Calculated properties

Calculations on orthorhombic MgSiN2 (Pna21) with DFT (r2SCAN) yield a phonon frequency ω of the mode with the highest Raman intensity of 626 cm-1, a percentage of the total Raman spectral area in the strongest line of 17, a Raman scattering efficiency of the most intense mode of 12 ×10⁻⁹ per cm per sr, a total Raman scattering efficiency S of 71 ×10⁻⁹ per cm per sr and an average electronic dielectric constant of 4.08.
Calculations on Ag2CuVTe4 (P-42m) with r²SCAN+rVV10 and r²SCAN yield a phonon frequency ω of the mode with the highest Raman intensity of 153 cm-1, a percentage of the total Raman spectral area in the strongest line of 50, a Raman scattering efficiency of the most intense mode of 13000 ×10⁻⁹ per cm per sr, a total Raman scattering efficiency S of 27000 ×10⁻⁹ per cm per sr and an average electronic dielectric constant of 9.07.
Calculations on α-caesium tetraiodocadmate with r²SCAN+rVV10 and r²SCAN yield a phonon frequency ω of the mode with the highest Raman intensity of 122 cm-1, a percentage of the total Raman spectral area in the strongest line of 37, a Raman scattering efficiency of the most intense mode of 290 ×10⁻⁹ per cm per sr, a total Raman scattering efficiency S of 780 ×10⁻⁹ per cm per sr and an average electronic dielectric constant of 3.27.
Calculations on cesium hexafluoroaurate(V) (R-3) with DFT (r2SCAN) yield a phonon frequency ω of the mode with the highest Raman intensity of 595 cm-1, a percentage of the total Raman spectral area in the strongest line of 37, a Raman scattering efficiency of the most intense mode of 250 ×10⁻⁹ per cm per sr, a total Raman scattering efficiency S of 670 ×10⁻⁹ per cm per sr and an average electronic dielectric constant of 2.44.
Calculations on Li4Ca2MgSi2N6 (C2/m) with DFT (r2SCAN) yield a phonon frequency ω of the mode with the highest Raman intensity of 601 cm-1, a percentage of the total Raman spectral area in the strongest line of 13, a Raman scattering efficiency of the most intense mode of 46 ×10⁻⁹ per cm per sr, a total Raman scattering efficiency S of 360 ×10⁻⁹ per cm per sr and an average electronic dielectric constant of 4.44.
Calculations on CuInGeS4 (I-4) with DFT (r2SCAN) yield a phonon frequency ω of the mode with the highest Raman intensity of 295 cm-1, a percentage of the total Raman spectral area in the strongest line of 47, a Raman scattering efficiency of the most intense mode of 5400 ×10⁻⁹ per cm per sr, a total Raman scattering efficiency S of 12000 ×10⁻⁹ per cm per sr and an average electronic dielectric constant of 6.66.
Calculations on SrGa4O7 (C2/c) with DFT (r2SCAN) yield a phonon frequency ω of the mode with the highest Raman intensity of 513 cm-1, a percentage of the total Raman spectral area in the strongest line of 35, a Raman scattering efficiency of the most intense mode of 64 ×10⁻⁹ per cm per sr, a total Raman scattering efficiency S of 180 ×10⁻⁹ per cm per sr and an average electronic dielectric constant of 3.11.
Calculations on calcium diazide (Fddd) with DFT (r2SCAN) yield a phonon frequency ω of the mode with the highest Raman intensity of 166 cm-1, a percentage of the total Raman spectral area in the strongest line of 42, a Raman scattering efficiency of the most intense mode of 500 ×10⁻⁹ per cm per sr, a total Raman scattering efficiency S of 1200 ×10⁻⁹ per cm per sr and an average electronic dielectric constant of 3.01.